Simulation summary

formula, space group, method, result
MgZn2O3, "Imm2, orthorhombic", optB86b-vdW, conventional cell volume 144.3 Å³; number of formula units Z 2
zinc-blende InP, "F-43m, cubic", Vashishta (force field), unit cell volume (8 atoms) 202.1 Å³; volume per atom 25.26 Å³
TiVRuSn, "F-43m, cubic", DFT-r2SCAN, cell volume V (Z = 4) 254.6 Å³
V8Se3S, "I4mm, tetragonal", rVV10, unit cell volume 385.8 Å³; number of formula units Z 2
Ga2Se2S, "Cc, monoclinic", DFT-r2SCAN, conventional cell volume 488.2 Å³; number of atoms in the cell 20
Sr2TaO4, "I4/mmm, tetragonal", MS-B86bl, cell volume V 208.9 Å³; number of atoms in the cell 14
TiS3, "P2_1/m, monoclinic", r2SCAN+rVV10, cell volume V (8 atoms) 148.6 Å³; volume per atom 18.58 Å³
Ti2HfCN2, "Immm, orthorhombic", DFT-PBE, unit cell volume 127.3 Å³; number of formula units Z 2
Cr3W6Re2, "C2/m, monoclinic", PET-OMat-S (machine-learned potential), unit-cell volume (Z = 2) 327.3 Å³
Ti2CPb, C2/m, BEEF-vdW, conventional cell volume (8 atoms) 128.9 Å³
AgRuS3, P3m1, r2SCAN+rVV10, unit cell volume 87.90 Å³; number of formula units Z 1; volume per atom 17.58 Å³
TaNbMo2, "F-43m, cubic", DFT-r2SCAN, volume of the unit cell 266.1 Å³; number of formula units Z 4
CaMg3Cd2Bi4, "P2/m, monoclinic", r2SCAN+rVV10, unit cell volume (10 atoms) 288.7 Å³; volume per atom 28.87 Å³
TaV2C2, "R-3m, rhombohedral", optPBE-vdW, "unit-cell volume (hexagonal axes, Z = 3) 169.4 Å³"
Mg29Ga2Te32, P-42m, r2SCAN+rVV10, cell volume V 2106 Å³; number of atoms in the cell 63
HfWNbC3, "P3m1, trigonal", MACE-MPA-0 (machine-learned potential), cell volume (Z = 1) 68.02 Å³
ZrFeCoGa, "F-43m, cubic", DFT (LDA), unit cell volume (Z = 4) 205.9 Å³
RbNa(IO3)2, "R3, rhombohedral", DFT-r2SCAN, unit cell volume (hexagonal axes) 530.4 Å³; number of formula units Z 3
Al3PAs2, "Cc, monoclinic", GFN1-xTB (tight binding), cell volume (24 atoms) 515.8 Å³
Pb4C3Ge, I-42m, PET-MAD-S 1.6 (machine-learned potential), unit cell volume 348.2 Å³; number of atoms in the cell 16
Ba2AuCuAl6, R-3m, r2SCAN+rVV10+SOC, volume of the unit cell (hexagonal axes) 693.5 Å³; number of atoms in the cell 30
Ni2O(SO4)2·9H2O, "P1, triclinic", r2SCAN+rVV10, cell volume V 332.8 Å³; number of formula units Z 1
V2MoTi, "Immm, orthorhombic", DFT-HSE06, unit cell volume (Z = 2) 115.4 Å³
Y4PTe3, "Pm-3m, cubic", DFT (LDA), unit cell volume 206.8 Å³; number of formula units Z 1
RbInS2, I-42d, DFT (LDA), volume of the conventional unit cell (Z = 4) 449.0 Å³; volume per atom 28.06 Å³
BaAg2SiS3Se, Cmm2, DFT-HSE06, unit cell volume (Z = 4) 770.9 Å³; volume per atom 24.09 Å³
ScIn2GaN4, "Cmmm, orthorhombic", DFT-PBE, unit cell volume (32 atoms) 384.3 Å³
Be3CdO4, I-42m, r2SCAN+rVV10, unit cell volume 138.7 Å³; number of atoms in the cell 16; volume per atom 8.666 Å³
BiGaS3, "P2_1/m, monoclinic", r2SCAN+rVV10, volume of the conventional unit cell (10 atoms) 256.4 Å³
omeiite (OsAs2), "Pnnm, orthorhombic", revTPSS, cell volume V 100.7 Å³; number of atoms in the cell 6
Mg3Zn4S5Se2, "R3m, rhombohedral", DFT-PBEsol, "unit cell volume (hexagonal axes, Z = 3) 902.2 Å³"
PdAg2F5, "C2/c, monoclinic", SevenNet-l3i5+D3(BJ) (machine-learned potential), volume of the conventional unit cell 468.7 Å³; number of atoms in the cell 32